Formula  Space group  Theory  Result
PtIrCu₂Al₂  No. 42  PET-OMat-S (machine-learned potential)  volume of the unit cell 355.5 Å³; number of formula units Z 4
Cd₄S₂SeTe  No. 99  DFT (r2SCAN)  unit cell volume 186.5 Å³; number of formula units Z 1
U₄B₃C₅  No. 25  DFT (r2SCAN)  conventional cell volume (Z = 1) 143.3 Å³; volume per atom 11.94 Å³
V3WIr4  Cmmm  DFT (r2SCAN)  cell volume V 224.0 Å³; number of formula units Z 2; volume per atom 14.00 Å³